Simulation summary

r²SCAN+rVV10 gives orthorhombic ScTeCl (space group Pmmn) a Vzz(Cl) of -5.45 ×10²¹ V/m², an asymmetry parameter of the electric field gradient at Cl of 0.59, a Cl NQCC (absolute value) of 10.8 MHz and a highest Cl NQR frequency of 5.68 MHz.
r2SCAN meta-GGA predicts that tetragonal La5GaAl2 (space group I4/mcm) has a Vzz(Al) of -1.27 ×10²¹ V/m², an Al NQCC (absolute value) of 4.52 MHz and a highest Al NQR frequency of 1.33 MHz.
r2SCAN meta-GGA predicts that monoclinic Th2(BO4)(PO4) (space group P21/c) has a Vzz(B) of -0.172 ×10²¹ V/m², an asymmetry parameter of the electric field gradient at B of 0.94, a B NQCC (absolute value) of 0.169 MHz, a highest B NQR frequency of 0.096 MHz, a Vzz(P) of -1.19 ×10²¹ V/m² and an asymmetry parameter of the electric field gradient at P of 0.37.
r2SCAN meta-GGA gives tetragonal Zr2TaGa2 (space group P4/mbm) a Vzz(Zr) of 0.94 ×10²¹ V/m², an asymmetry parameter of the electric field gradient at Zr of 0.04, a Zr NQCC (absolute value) of 4.02 MHz, a highest Zr NQR frequency of 1.20 MHz, a Vzz(Ta) of 16.2 ×10²¹ V/m² and an asymmetry parameter of the electric field gradient at Ta of 0.00.
r2SCAN meta-GGA gives Y3SnN (space group Pm-3m) a Vzz(Y) of -17.2 ×10²¹ V/m², an asymmetry parameter of the electric field gradient at Y of 0.00, a Vzz(Sn) of 0.00 ×10²¹ V/m² and a Vzz(N) of 0.00 ×10²¹ V/m².
r2SCAN meta-GGA predicts that Ti4Rh3Zn (space group P4/mmm) has a Vzz(Zn) of -1.85 ×10²¹ V/m², an asymmetry parameter of the electric field gradient at Zn of 0.00, a Zn NQCC (absolute value) of 5.47 MHz and a highest Zn NQR frequency of 1.64 MHz.
r2SCAN meta-GGA predicts that tetragonal ScNi2As2 (space group P4/nmm) has a Vzz(Sc) of 1.03 ×10²¹ V/m², an asymmetry parameter of the electric field gradient at Sc of 0.00, a Sc NQCC (absolute value) of 5.46 MHz and a highest Sc NQR frequency of 1.17 MHz.
r2SCAN meta-GGA predicts that monoclinic TiCu2Au2 (space group C2/m) has a Vzz(Ti) of 2.80 ×10²¹ V/m², an asymmetry parameter of the electric field gradient at Ti of 0.76, a Ti NQCC (absolute value) of 16.7 MHz, a highest Ti NQR frequency of 3.36 MHz, a Vzz(Cu) of -2.24 ×10²¹ V/m² and an asymmetry parameter of the electric field gradient at Cu of 0.47.
r²SCAN+U predicts that monoclinic Ti5TaO12 (space group C2/m) has a Vzz(Ta) of -14.1 ×10²¹ V/m², an asymmetry parameter of the electric field gradient at Ta of 0.34, a Ta NQCC (absolute value) of 1084 MHz and a highest Ta NQR frequency of 230 MHz.
r²SCAN+rVV10 predicts that RbKAsCl6 (space group P312) has a Vzz(Rb) of -0.059 ×10²¹ V/m², an asymmetry parameter of the electric field gradient at Rb of 0.00, a Rb NQCC (absolute value) of 0.191 MHz, a highest Rb NQR frequency of 0.095 MHz, a Vzz(K) of 1.73 ×10²¹ V/m² and an asymmetry parameter of the electric field gradient at K of 0.00.
r2SCAN meta-GGA predicts that monoclinic Ti5TaC4 (space group C2/m) has a Vzz(Ta) of -8.03 ×10²¹ V/m², an asymmetry parameter of the electric field gradient at Ta of 0.05, a Ta NQCC (absolute value) of 615 MHz and a highest Ta NQR frequency of 132 MHz.
r2SCAN meta-GGA predicts that rhombohedral Ti2NbNi2Zn2 (space group R-3m) has a Vzz(Ti) of 5.09 ×10²¹ V/m², an asymmetry parameter of the electric field gradient at Ti of 0.00, a Ti NQCC (absolute value) of 30.4 MHz, a highest Ti NQR frequency of 6.51 MHz, a Vzz(Nb) of -6.40 ×10²¹ V/m² and an asymmetry parameter of the electric field gradient at Nb of 0.00.
r²SCAN+U+rVV10 gives hexagonal CsMnBr3 (space group P63/mmc) a Vzz(Cs) of 2.80 ×10²¹ V/m², an asymmetry parameter of the electric field gradient at Cs of 0.00, a Cs NQCC (absolute value) of 0.232 MHz, a highest Cs NQR frequency of 0.050 MHz, a Vzz(Mn) of -0.27 ×10²¹ V/m² and an asymmetry parameter of the electric field gradient at Mn of 0.02.
r²SCAN+rVV10 gives tetragonal Rb4LuSbCl12 (space group P4/mmm) a Vzz(Rb) of -1.07 ×10²¹ V/m², an asymmetry parameter of the electric field gradient at Rb of 0.19, a Rb NQCC (absolute value) of 3.46 MHz, a highest Rb NQR frequency of 1.74 MHz, a Vzz(Lu) of 2.24 ×10²¹ V/m² and an asymmetry parameter of the electric field gradient at Lu of 0.00.
r2SCAN meta-GGA gives LaMg2Sn2 (space group I4/mmm) a Vzz(La) of 4.04 ×10²¹ V/m², an asymmetry parameter of the electric field gradient at La of 0.00, a La NQCC (absolute value) of 20.1 MHz, a highest La NQR frequency of 4.32 MHz, a Vzz(Mg) of -0.11 ×10²¹ V/m² and an asymmetry parameter of the electric field gradient at Mg of 0.00.
r²SCAN+rVV10 gives CsSb2 (space group C2/m) a Vzz(Cs) of -7.19 ×10²¹ V/m², an asymmetry parameter of the electric field gradient at Cs of 0.82, a Cs NQCC (absolute value) of 0.596 MHz and a highest Cs NQR frequency of 0.119 MHz.